Computed values

crystal; space group; functional; result
RaRhCuH6; P63/m; DFT (r2SCAN); "unit-cell volume (54 atoms) 619.4 Å³; volume per atom 11.47 Å³"
AuBe₄Cu; F4̄3m, cubic; DFT (r2SCAN); cell volume V (Z = 4) 235.2 Å³
antifluorite Na₂S; Fm3̄m, cubic; MACE-MPA-0 (machine-learned potential); "cell volume V 284.9 Å³; number of atoms in the cell 12"
LaTiO2Se; P4/mmm; MACE-MPA-0 (machine-learned potential); volume of the unit cell (Z = 1) 80.49 Å³
SrHoIO6; P-31c; DFT (r2SCAN); "unit cell volume 274.0 Å³; number of formula units Z 2; volume per atom 15.22 Å³"
LiAgSnAs2; P-4m2; PBE+D3; "volume of the unit cell 114.8 Å³; number of atoms in the cell 5; volume per atom 22.96 Å³"
GeO₇Sc₂Si; Cm, monoclinic; DFT (PBEsol); unit cell volume (Z = 2) 262.8 Å³
Be₂MgPb₂S₅; C2/m, monoclinic; DFT (PBE); unit-cell volume (20 atoms) 492.6 Å³
In5P3Sb2; Imm2; DFT (PBEsol); "cell volume V 574.7 Å³; number of formula units Z 2"
Cl₆Li₃Sc; C2, monoclinic; r²SCAN+rVV10; "cell volume 403.4 Å³; number of atoms in the cell 20"
CrMgO₄; Cmcm, orthorhombic; PET-OMat-S (machine-learned potential); "conventional cell volume 304.1 Å³; number of formula units Z 4; volume per atom 12.67 Å³"
O₁₂SeTe₃; P4/m, tetragonal; MACE-MPA-0 (machine-learned potential); "unit cell volume 206.1 Å³; number of formula units Z 1; volume per atom 12.88 Å³"